At the r2SCAN meta-GGA level, Hf6RhTe2 (P-62m) shows a reflectance at a wavelength of 450 nm of 50 %, a reflectance at a wavelength of 550 nm of 52 %, a reflectance at a wavelength of 633 nm of 56 % and a reflectance at a wavelength of 650 nm of 58 %.
According to r2SCAN meta-GGA, Nb4AlGeC2 (P-6m2) has a reflectance at a wavelength of 450 nm of 49 %, a reflectance at a wavelength of 550 nm of 44 %, a reflectance at a wavelength of 633 nm of 50 % and a reflectance at a wavelength of 650 nm of 51 %.
According to r2SCAN meta-GGA, Pd3AuO6 (Cmmm) has a reflectance at a wavelength of 450 nm of 42 %, a reflectance at a wavelength of 550 nm of 44 %, a reflectance at a wavelength of 633 nm of 43 % and a reflectance at a wavelength of 650 nm of 44 %.
At the r2SCAN meta-GGA level, BaAg6Al4 (P-6m2) shows a reflectance at a wavelength of 450 nm of 64 %, a reflectance at a wavelength of 550 nm of 64 %, a reflectance at a wavelength of 633 nm of 69 % and a reflectance at a wavelength of 650 nm of 71 %.
According to r2SCAN meta-GGA, Yb3Cu6Sn5 (Immm) has a reflectance at a wavelength of 450 nm of 50 %, a reflectance at a wavelength of 550 nm of 54 %, a reflectance at a wavelength of 633 nm of 55 % and a reflectance at a wavelength of 650 nm of 55 %.
According to r2SCAN meta-GGA, SrTiIr2Al (I-4m2) has a reflectance at a wavelength of 450 nm of 52 %, a reflectance at a wavelength of 550 nm of 44 %, a reflectance at a wavelength of 633 nm of 52 % and a reflectance at a wavelength of 650 nm of 51 %.
At the r2SCAN+rVV10 level, La10Al5Br4 (I4/mcm) shows a reflectance at a wavelength of 450 nm of 50 %, a reflectance at a wavelength of 550 nm of 52 %, a reflectance at a wavelength of 633 nm of 52 % and a reflectance at a wavelength of 650 nm of 52 %.
According to r2SCAN meta-GGA, Mg5TiPt6 (Immm) has a reflectance at a wavelength of 450 nm of 57 %, a reflectance at a wavelength of 550 nm of 62 %, a reflectance at a wavelength of 633 nm of 62 % and a reflectance at a wavelength of 650 nm of 63 %.
At the r2SCAN meta-GGA level, HfPd5As (P4/mmm) shows a reflectance at a wavelength of 450 nm of 53 %, a reflectance at a wavelength of 550 nm of 58 %, a reflectance at a wavelength of 633 nm of 58 % and a reflectance at a wavelength of 650 nm of 58 %.
According to r2SCAN meta-GGA, Sr2CaPt4Ga3 (P-4m2) has a reflectance at a wavelength of 450 nm of 37 %, a reflectance at a wavelength of 550 nm of 49 %, a reflectance at a wavelength of 633 nm of 52 % and a reflectance at a wavelength of 650 nm of 54 %.
According to r2SCAN meta-GGA, Y2Mg17 (R-3m) has a reflectance at a wavelength of 450 nm of 79 %, a reflectance at a wavelength of 550 nm of 77 %, a reflectance at a wavelength of 633 nm of 77 % and a reflectance at a wavelength of 650 nm of 76 %.
At the r2SCAN meta-GGA level, ZrW2B4 (Immm) shows a reflectance at a wavelength of 450 nm of 53 %, a reflectance at a wavelength of 550 nm of 58 %, a reflectance at a wavelength of 633 nm of 55 % and a reflectance at a wavelength of 650 nm of 56 %.
According to r2SCAN meta-GGA, MgCuIn (Pnma) has a reflectance at a wavelength of 450 nm of 52 %, a reflectance at a wavelength of 550 nm of 59 %, a reflectance at a wavelength of 633 nm of 73 % and a reflectance at a wavelength of 650 nm of 75 %.
According to r2SCAN+rVV10, Y4SbSe2 (Cmcm) has a reflectance at a wavelength of 450 nm of 30 %, a reflectance at a wavelength of 550 nm of 38 %, a reflectance at a wavelength of 633 nm of 45 % and a reflectance at a wavelength of 650 nm of 46 %.
According to r2SCAN meta-GGA, Hf6CoPt2 (Amm2) has a reflectance at a wavelength of 450 nm of 51 %, a reflectance at a wavelength of 550 nm of 52 %, a reflectance at a wavelength of 633 nm of 55 % and a reflectance at a wavelength of 650 nm of 55 %.
According to r2SCAN meta-GGA, Nb2AlB6 (P6/mmm) has a reflectance at a wavelength of 450 nm of 54 %, a reflectance at a wavelength of 550 nm of 53 %, a reflectance at a wavelength of 633 nm of 56 % and a reflectance at a wavelength of 650 nm of 56 %.
At the r2SCAN meta-GGA level, ordered Ta0.5Nb0.5Mn (Fm-3m) shows a reflectance at a wavelength of 450 nm of 63 %, a reflectance at a wavelength of 550 nm of 63 %, a reflectance at a wavelength of 633 nm of 60 % and a reflectance at a wavelength of 650 nm of 60 %.
At the r2SCAN meta-GGA level, Zr2MoGa2 (P4/mbm) shows a reflectance at a wavelength of 450 nm of 51 %, a reflectance at a wavelength of 550 nm of 49 %, a reflectance at a wavelength of 633 nm of 46 % and a reflectance at a wavelength of 650 nm of 46 %.
At the r2SCAN+rVV10 level, Sc6Bi3Sb2Te (C2/m) shows a reflectance at a wavelength of 450 nm of 46 %, a reflectance at a wavelength of 550 nm of 43 %, a reflectance at a wavelength of 633 nm of 43 % and a reflectance at a wavelength of 650 nm of 43 %.
According to r2SCAN meta-GGA, SrIr2In3 (Cmcm) has a reflectance at a wavelength of 450 nm of 40 %, a reflectance at a wavelength of 550 nm of 43 %, a reflectance at a wavelength of 633 nm of 51 % and a reflectance at a wavelength of 650 nm of 52 %.
At the r2SCAN+U level, Eu2VO4 (C2/m) shows a reflectance at a wavelength of 450 nm of 14 %, a reflectance at a wavelength of 550 nm of 11 %, a reflectance at a wavelength of 633 nm of 8 % and a reflectance at a wavelength of 650 nm of 7 %.
According to r2SCAN meta-GGA, MnFe3 (I4/mmm) has a reflectance at a wavelength of 450 nm of 59 %, a reflectance at a wavelength of 550 nm of 64 %, a reflectance at a wavelength of 633 nm of 66 % and a reflectance at a wavelength of 650 nm of 67 %.